DFT results

* La2Si3O9 (C2/m), (100) surface, ending in O over LaO: r2SCAN perpendicular relaxation of the outermost oxygen atoms away from the slab's central plane 0.13 Å
* Ba4SeS3 (Cmmm), Pm on Ba's site, site 4g at 0.24 0 0: HSE06 (remark: further charges may be stable; 4f levels left out) (+1/0) level relative to the valence band maximum 2.96 eV, (+1/0) level's depth below the conduction band minimum 0.04 eV
* RhCu$_3$Al$_6$ (P3m1), Ga incorporated on the Al sublattice (site 1 of 6), 1 of 18 replaced: PBEsol substitution energy E$_{sub}$ 0.19 eV
* Ca$_3$TeSe$_2$ (Immm): r²SCAN+rVV10 n(Te 5s) per atom summed over filled states 1.8, Te 5s-band center vs. VBM (occupied states) -10.07 eV, n(Te 5p) per atom summed over filled states 5.4, Te 5p-band center vs. VBM (occupied states) -1.57 eV, n(Se 4p) per atom summed over filled states 5.4, Se 4p-band center vs. VBM (occupied states) -1.91 eV
* Na$_2$LiMoCl$_6$ (R3): r²SCAN+U density-of-states mass of conduction electrons 6.2 m_0, CB effective density of states at 300 K 3.8e+20 cm^-3, energy of the next same-spin conduction band above the lowest conduction band 0.03 eV, energy of the opposite-spin conduction band minimum above the CBM 0.54 eV, hole effective mass 2.6 m_0, density of states effective mass of holes 3.4 m_0
* C$_{13}$H$_{11}$N$_3$O$_2$S (P$\bar{1}$): r²SCAN+rVV10 S-site V$_{zz}$ 8.21 ×10²¹ V/m², EFG asymmetry parameter η at the S site 0.09, size of the S NMR quadrupolar coupling C$_Q$ 13.8 MHz, max. NQR freq. (S) 6.90 MHz
* CaHgO$_2$ (R$\bar{3}$m): r2SCAN Raman shift of the strongest line 667 1/cm, integrated intensity of the strongest Raman line as a percentage of the total 78, scattering efficiency of the most intense Raman band 790 ×10⁻⁹ per cm per sr, spectrally integrated Raman efficiency (all bands) 1000 ×10⁻⁹ per cm per sr, mean ε$_∞$ 3.92
* La$_3$Sb$_5$O$_{12}$ (I$\bar{4}$3m): r2SCAN nearest-neighbour Sb–O distance 1.96 Å, nearest-neighbour La–O distance 2.38 Å